DFT results

LaNiPoO6 in C2 was studied in r2SCAN+U, where its on-site magnetic moment m_Ni equals 0.98 μ_B. Within DFT (r2SCAN), a (10-10)-oriented C14 TaMn$_{2}$ surface (a half layer of Mn termination above 2 Mn and 2 Ta) is found to have a displacement of surface manganese atoms away from the middle of the slab of 0.06 Å. hexagonal Y$_{2}$MgAl$_{3}$ in #194 was studied in DFT (r2SCAN) (remark: metallic, and in good metals electrons carry most of the heat), where its Pugh's ratio B/G equals 1.41, its longitudinal wave speed c$_{L}$ equals 6.15 km s⁻¹, its sound velocity v$_{T}$ (shear mode) equals 3.71 km s⁻¹, its average elastic wave velocity v$_{m}$ equals 4.10 km s⁻¹, its θ$_{D}$ equals 440 K and its minimum lattice thermal conductivity equals 0.98 W m⁻¹ K⁻¹. CaBr$_{2}$ (110) [Pnnm] with an Al (111) [Fm-3m] overlayer was studied in r2SCAN+rVV10 with HSE06 band edges (remark: this method failed a lab check: a barrier's change between two metals on one substrate), where its Schottky barrier to the conduction band equals 1.63 eV and its Schottky barrier to the valence band equals 4.25 eV. Within HSE06 with spin–orbit coupling, electron transport in tetragonal Rb$_{3}$SiF$_{7}$ in #127 is found to have a largest ratio of power factor to scattering time at 300 K of 3.0 ×10¹⁰ W/(m K² s), a largest ratio of power factor to scattering time at 600 K of 8.5 ×10¹⁰ W/(m K² s) and a largest ratio of power factor to scattering time at 900 K of 15 ×10¹⁰ W/(m K² s). tetragonal Nb$_{4}$Ir$_{5}$In in #123 was studied in DFT (r2SCAN), where its DOS at the Fermi level equals 0.70 per eV per atom. Within DFT (r2SCAN), rhombohedral CaBi$_{2}$HfO$_{6}$ in #146 is found to have a powder SHG coefficient of 8.12 pm/V, a maximum second-order NLO coefficient d for co-polarized fundamental and SH waves of 10.9 pm/V and a nonlinear optical Miller delta δ$_{M}$ of 0.125 pm/V. a Bi$_{2}$Se$_{3}$ (0001) [R-3m]/BaHfN$_{2}$ (001) [P4/nmm] stack was studied in r2SCAN+rVV10 with HSE06 band edges, where its ΔE$_{v}$ (film relative to the substrate) equals -0.990 eV and its ΔE$_{c}$ (film relative to the substrate) equals -2.91 eV.